Simulation summary

compound & space group & case & method & remark & result & measured \\
\hline
Cs$_2$SiCl$_6$ & No. 225 & - & PBEsol & - & lowest optical phonon at the zone centre (negative if imaginary) 52.49 cm⁻¹; mean lattice thermal conductivity at 300 K 0.640 W/(m K); mean lattice thermal conductivity at 300 K with a single isotope of each element 0.654 W/(m K); mean electronic relative permittivity 2.861; long-wavelength refractive index (mean over directions) 1.692; birefringence (extraordinary less ordinary index) 0.000 & - \\
Be2STe & I-42d & +1.2% biaxial strain in the (001) plane & GAM & - & lowest optical phonon at the zone centre (negative if imaginary) 122.1 cm⁻¹; mean electronic relative permittivity 6.464; long-wavelength refractive index (mean over directions) 2.542; birefringence (extraordinary less ordinary index) -0.012 & - \\
BaSrAl$_4$O$_8$ & No. 162 & - & SG4 & - & lowest optical phonon at the zone centre (negative if imaginary) 80.58 cm⁻¹ & - \\
ZnIn$_2$SnAs$_4$ & No. 121 & - & r2SCAN & - & lowest optical phonon at the zone centre (negative if imaginary) 58.98 cm⁻¹; mean lattice thermal conductivity at 300 K 16.62 W/(m K); lattice thermal conductivity across the c axis at 300 K 16.42 W/(m K); lattice thermal conductivity along the c axis at 300 K 17.02 W/(m K); mean lattice thermal conductivity at 300 K with a single isotope of each element 16.81 W/(m K) & - \\
Nb$_2$Co$_2$GaBi & No. 122 & - & HSE12s & - & lowest optical phonon at the zone centre (negative if imaginary) 84.57 cm⁻¹ & - \\
SrCu$_2$Te$_2$ & No. 139 & +2.4% uniaxial strain along [100], other dimensions held & BLYP & - & lowest optical phonon at the zone centre (negative if imaginary) -31.65 cm⁻¹ & - \\
Cd$_3$ZnSe$_3$Te & No. 8 & at 3 GPa & PET-OMAD-S (machine-learned potential) & - & lowest optical phonon at the zone centre (negative if imaginary) 19.52 cm⁻¹ & - \\
HfWSe$_2$Te$_2$ & No. 187 & - & rVV10 & - & lowest optical phonon at the zone centre (negative if imaginary) 17.27 cm⁻¹ & - \\
Ba2RuTlO6 & Fm-3m & - & r2SCAN & not the ground state & lowest optical phonon at the zone centre (negative if imaginary) -103.7 cm⁻¹ & - \\
CsRbTeF6 & P3 & +1% biaxial strain in the (0001) plane, other dimensions held & PBEsol & - & lowest optical phonon at the zone centre (negative if imaginary) 35.39 cm⁻¹; mean electronic relative permittivity 2.446; long-wavelength refractive index (mean over directions) 1.564; birefringence (extraordinary less ordinary index) -0.054 & - \\
Tl$_2$S & No. 164 & on the lattice of Tl2Se & PET-OMat-S (machine-learned potential) & - & lowest optical phonon at the zone centre (negative if imaginary) 37.40 cm⁻¹ & - \\
In$_2$O$_3$ & No. 194 & at 6 GPa & HSE06 & - & lowest optical phonon at the zone centre (negative if imaginary) 70.17 cm⁻¹ & - \\
Mg$_2$LaZn$_2$ & No. 139 & -1% biaxial strain in the (110) plane & HSE06 & - & lowest optical phonon at the zone centre (negative if imaginary) 94.72 cm⁻¹ & - \\
TiO & P-62m & -0.8% biaxial strain in the (10-10) plane & r2SCAN & - & lowest optical phonon at the zone centre (negative if imaginary) 257.0 cm⁻¹ & - \\
tetragonal scheelite BiVO$_4$ & - & +2% uniaxial strain along [001], other dimensions held & r2SCAN & - & lowest optical phonon at the zone centre (negative if imaginary) 27.76 cm⁻¹; mean electronic relative permittivity 6.357; long-wavelength refractive index (mean over directions) 2.521; birefringence (extraordinary less ordinary index) -0.206 & unstrained BiVO4 (phase not stated): refractive index = 2.45 (at 670 nm, mean index) \\
CsInH$_4$ & No. 216 & - & LDA & - & lowest optical phonon at the zone centre (negative if imaginary) 74.70 cm⁻¹; mean electronic relative permittivity 3.266; long-wavelength refractive index (mean over directions) 1.807; birefringence (extraordinary less ordinary index) 0.000 & - \\